crystal; symmetry; functional; remark; result
HfZrN2; C2/m; DFT-PBE; -; "unit cell volume 190.8 Å³; number of atoms in the cell 16"
LaAlGeO5; #15; OFR2; -; unit cell volume (Z = 4) 379.7 Å³
Bi3SbS3; #11; DFT-PBEsol; -; "unit cell volume 417.4 Å³; number of atoms in the cell 14"
Ho2PrCr6Bi6; #5; DFT-PBE; -; "unit cell volume 758.1 Å³; number of atoms in the cell 30"
LuTaO4; #88; DFT (r2SCAN); -; unit cell volume (Z = 4) 284.4 Å³
YAgO2; C2/m; DFT-PBEsol; doubtful: it relaxed to a cell whose proportions differ from the given one's by over 8%; unit cell volume (Z = 2) 129.2 Å³
SrMg2Ag; Cmcm; DFT (r2SCAN); -; unit cell volume (16 atoms) 431.9 Å³
Zr3O; R-3c; DFT-PBE; -; "unit cell volume (hexagonal axes) 433.4 Å³; number of atoms in the cell 24"
Sc2O2Te; #139; DFT-PBEsol; -; "unit cell volume 158.5 Å³; number of formula units Z 2; volume per atom 15.85 Å³"
BaCaNiF7; #14; r2SCAN+U; -; unit cell volume (40 atoms) 559.6 Å³
MgNbGa2; #123; DFT-PBEsol; -; "unit cell volume 64.96 Å³; number of formula units Z 1"
HfZr3O8; #21; r2SCAN+D3(BJ)-ATM; -; unit cell volume (24 atoms) 341.0 Å³
Fr2NbSeBr5; #107; hybrid DFT (HSE06); -; "unit cell volume 694.9 Å³; number of atoms in the cell 18; volume per atom 38.60 Å³"
Ba2Pt4InAs3; P-4m2; DFT (r2SCAN); -; "unit cell volume 217.7 Å³; number of atoms in the cell 10"
Ba2NiCu3Si2; #156; hybrid DFT (HSE06); -; "unit cell volume (Z = 1) 168.9 Å³; volume per atom 21.12 Å³"
K4CrO4(NO3)2; P21/c; DFT (r2SCAN); -; "unit cell volume 1048 Å³; number of atoms in the cell 68"